DFT results

Hf₄PdAu (space group No. 65)
functional: r2SCAN
cell volume V (12 atoms): 237.8 Å³